With r²SCAN, we obtain for tetragonal Sc2Au2Ga (space group No. 127) an incompressibility of 106 GPa.
Calculations on BaAgPS4 (space group I-4) with r²SCAN + spin-orbit coupling yield a spin-splitting energy ΔE (VB) of 29 meV and a spin-splitting energy ΔE (CB) of 9 meV.
With r²SCAN, we obtain for tetragonal VNi14Ge (space group No. 123) a magnitude of e²qQ/h at the Ge site of 1.13 MHz and a highest nuclear quadrupole resonance frequency of germanium of 0.188 MHz.
With r²SCAN, we obtain for orthorhombic Sr3Ir3Si2 (space group No. 62) a mean net atomic charge of Sr from Bader analysis of 1.32 e, a mean net atomic charge of Ir from Bader analysis of -1.76 e and a mean net atomic charge of Si from Bader analysis of 0.66 e.
With r²SCANh, we obtain for trigonal RaAs2O6 (space group No. 162) a calculated energy band gap of 4.9 eV.
Calculations on NASICON-type RbZr2(PO4)3 with r²SCAN yield a mean net atomic charge of Rb from Bader analysis of 0.91 e, a mean net atomic charge of Zr from Bader analysis of 2.83 e, a mean net atomic charge of P from Bader analysis of 3.91 e and a mean net atomic charge of O from Bader analysis of -1.52 e.
With r²SCAN, we obtain for tetragonal TaNb6Ru (space group No. 139) a bare intraband plasma frequency ħω_p of 6.19 eV, a minimum unscreened plasma energy over polarizations of 5.02 eV, an energy of the lowest plasmon mode of 11.60 eV, a −ε_1/ε_2 at 633 nm of 0.23, a solar absorptance of an opaque sample of 31 % and a daylight transmittance of a 10 nm film of 15 %.
With GGA-PBEsol, we obtain for tetragonal Sr3CaZr4O12 (space group No. 111) a mean atomic volume of 13 A^3/atom.
Calculations on orthorhombic Ni2PtSi (space group No. 51) with GGA-PBEsol (remark: doubtful: the cell's symmetry or starting geometry may have kept it from a lower structure) yield a mean atomic volume of 12 A^3/atom.
Calculations on monoclinic Cs2Hg2PdCl8 (space group No. 12) with r²SCAN+rVV10 yield an average Bader volume per Cs atom of 35.5 Å^3, an average Bader volume per Hg atom of 22.8 Å^3, an average Bader volume per Pd atom of 19.4 Å^3 and an average Bader volume per Cl atom of 29.8 Å^3.
With PET-MAD-S 1.6 (machine-learned potential), we obtain for La6Te4SO (space group C2/m) (at 2 GPa) a mean atomic volume of 29 A^3/atom.
Calculations on a substitutional potassium impurity at the barium site in triclinic BaAg2SnSeS3 (space group No. 1) (Δμ at the growth limit of lowest defect ΔH_f) with r²SCAN+rVV10 with HSE06 band edges yield a formation energy at the VBM for charge state 0 of 0.02 eV and a formation energy at the VBM for charge state -1 of 0.06 eV.
With r²SCAN, we obtain for monoclinic Li5ReO5(001) (space group No. 12) (remark: may be polar) a surface energy γ of 0.8 J/m2.
With r²SCAN+rVV10, we obtain for monoclinic TlCdCl2F (space group No. 11) a Tl 6s electron count per atom (filled states) of 1.9, a Tl 6s-band center vs. VBM (occupied states) of -2.19 eV, a Tl 6p electron count per atom (filled states) of 0.5, a Tl 6p-band center vs. VBM (occupied states) of -2.29 eV, a Cd 4d electron count per atom (filled states) of 10 and a Cd 4d-band center vs. VBM (occupied states) of -6.75 eV.
With DD-RSH-CAM, we obtain for a substitutional fluorine impurity at the sulfur site in monoclinic Cu2CdSiSeS3 (space group No. 8) (4b site (0.36, 0.28, 0.23)) a charge-state transition level (0/1+) referenced to the VBM of 2.30 eV, a donor ionization energy (0/1+) of 0.36 eV, an acceptor ionization energy (1-/0) of 2.50 eV and a charge-state transition level (1-/0) under the CBM of 0.16 eV.
Calculations on tetragonal MgLaRhGe2(100) (space group No. 119) (d_slab = 12.5 Å) with HSEsol yield a DOS within ~0.2 eV of E_F of 0.394 states/eV per atom.